{"compound": "TaCuGaAl", "space_group": "Pmmm", "method": "DFT (r2SCAN)", "unit cell volume (4 atoms) [Å³]": 58.32}
{"compound": "B2Al2PSb2As", "space_group": "C2, monoclinic", "method": "PET-OMAD-S (machine-learned potential)", "unit cell volume [Å³]": 313.9, "number of atoms in the cell": 16}
{"compound": "Ag2TiBr6", "space_group": "R3", "method": "r2SCAN+rVV10", "unit cell volume (hexagonal axes, Z = 3) [Å³]": 719.3, "volume per atom [Å³]": 26.64}
{"compound": "CsLiSO3·2H2O", "space_group": "Cm, monoclinic", "method": "DFT (r2SCAN)", "unit cell volume [Å³]": 304.3, "number of formula units Z": 2}
{"compound": "ZrTeSe4", "space_group": "C2/m, monoclinic", "method": "rVV10", "unit cell volume (Z = 2) [Å³]": 329.9, "volume per atom [Å³]": 27.49}
{"compound": "Si2CGe", "space_group": "P3m1, trigonal", "method": "rev-vdW-DF2", "unit cell volume [Å³]": 177.4, "number of atoms in the cell": 12}
{"compound": "B2PSb", "space_group": "R3m", "method": "DFT (r2SCAN)", "unit cell volume (hexagonal axes, 24 atoms) [Å³]": 356.1, "volume per atom [Å³]": 14.84}
{"compound": "cobalt aluminide", "space_group": "P213, cubic", "method": "hybrid DFT (HSE06)", "unit cell volume [Å³]": 93.23, "number of atoms in the cell": 8}
{"compound": "Be2CdSe3", "space_group": "Cmc21, orthorhombic", "method": "r2SCAN+rVV10", "unit cell volume [Å³]": 484.6, "number of formula units Z": 4, "volume per atom [Å³]": 20.19}
{"compound": "Au5Pt", "space_group": "C2/m, monoclinic", "method": "DFT (PBEsol)", "unit cell volume [Å³]": 199.3, "number of formula units Z": 2, "volume per atom [Å³]": 16.61}
{"compound": "lead chloride iodide", "space_group": "P-62m, hexagonal", "method": "r2SCAN+rVV10", "unit cell volume (9 atoms) [Å³]": 266.6}
{"compound": "SnZnNa2S4", "space_group": "Pmn21, orthorhombic", "method": "hybrid DFT (HSE06)", "unit cell volume (Z = 2) [Å³]": 405.9}
{"compound": "Pt3Te2Se4", "space_group": "P3m1, trigonal", "method": "optB86b-vdW", "unit cell volume [Å³]": 197.1, "number of formula units Z": 1, "volume per atom [Å³]": 21.90}
{"compound": "iron disilicide", "space_group": "I4/mmm, tetragonal", "method": "TM", "unit cell volume [Å³]": 68.37, "number of formula units Z": 2}
{"compound": "body-centered cubic sodium", "method": "DFT (LDA)", "unit cell volume [Å³]": 66.34, "number of atoms in the cell": 2, "volume per atom [Å³]": 33.17}
{"compound": "ZrCuNS", "space_group": "R-3m, rhombohedral", "method": "DFT (r2SCAN)", "unit cell volume (hexagonal axes, 24 atoms) [Å³]": 341.8}